DFT results

When PbMgTa2O6 in R3, rhombohedral (wavelength: 633, thickness: 200) is calculated with GGA-PBEsol, the a* is 14, the b* is 41, the chroma C* is 43, the flat-surface solar absorptance is 59 %, the light transmittance τv of a layer of thickness 200 nm under daylight illumination is 1 % and the hyperbolic bandwidth is 0.00 eV.
When PbMo2O6 in P4/mmm, tetragonal (wavelength: 633, thickness: 10) is calculated with GGA-PBEsol, the a* is 13, the b* is -17, the chroma C* is 21, the flat-surface solar absorptance is 51 %, the light transmittance τv of a layer of thickness 10 nm under daylight illumination is 87 % and the hyperbolic bandwidth is 0.40 eV.